DFT results

Calculations on GaPd$_{2}$MgSr in I$\bar{4}$m2, tetragonal with r2SCAN meta-GGA yield a formation energy of -0.65 eV per atom. With r2SCAN meta-GGA, we obtain for Ti$_{2}$ZrO$_{2}$ in Cmmm, orthorhombic a bulk modulus K of 197 GPa. With DFT-LDA, we obtain for the neutral Fe vacancy (V$_{\mathrm{Fe}}$) in Rh$_{3}$FeSc$_{4}$ in I4/mmm, tetragonal (simulation box of 32 atoms) a DOS near E$_{F}$ (about ±0.4 eV) of 0.513 states/eV per atom. Calculations on Hf2WB2 in P4/mbm with PET-MAD-S 1.6 (machine-learned potential) yield a formation energy of -0.66 eV per atom.